First-principles data

Formula	Space group	Functional	E_above_hull [meV atom⁻¹]	Cohesive energy (E_coh) [eV/atom]	Fermi-level density of states [per eV per atom]	Band-structure Sommerfeld coefficient γ_band [mJ/(mol K²)]	Theoretical density [g/cm^3]
tetragonal LaRhCuP2	I-4m2, tetragonal	r²SCAN	60	4.99	0.30	3.55	7.34